DFT results

When Sr2S (P4/nmm) is calculated with r2SCAN+rVV10, the basal spacing of the crystal is 11.94 angstrom and the shortest interlayer contact is 4.19 angstrom. We ran r2SCAN+rVV10 on BaSrIrGa (R3m) and found that its basal spacing of the crystal is 8.44 angstrom and its shortest interlayer contact is 4.88 angstrom.